Formula; Space group; Functional; Conventional cell volume (Z = 2) [Å³]
Y2Ge3N4; I4/mmm; DFT (r2SCAN); 245.3